DFT results

When a neutral aluminum monovacancy in rhombohedral CdAl4As4S (R3m, No. 160) (site 3a at 0 0 0.2, Al-rich) is calculated with r2SCAN, the formation energy is 4.61 eV.

We ran r2SCAN on HfTi7N8 (Fm-3m) and found that its mean linear expansion coefficient α at 100 K is 3.1 ppm/K, its mean linear expansion coefficient α at 200 K is 6.2 ppm/K, its mean linear expansion coefficient α at room temperature is 7.8 ppm/K, its mean linear expansion coefficient α at 400 K is 8.7 ppm/K, its mean linear expansion coefficient α at 500 K is 9.1 ppm/K and its mean linear expansion coefficient α at 700 K is 9.6 ppm/K.

When tetragonal MnNiPdAu (I-4m2, No. 119) is calculated with r2SCAN, the DOS(EF) is 0.95 per eV per atom.

We ran HSE06 + SOC on holes in chalcopyrite MgGeP2 and found that its Seebeck coefficient at room temperature and a carrier concentration of 1e+18 cm⁻³ is 409 uV/K, its Seebeck coefficient at room temperature and a carrier concentration of 1e+19 cm⁻³ is 232 uV/K, its Seebeck coefficient at room temperature and a carrier concentration of 1e+20 cm⁻³ is 129 uV/K and its Seebeck coefficient at room temperature and a carrier concentration of 1e+21 cm⁻³ is 58 uV/K.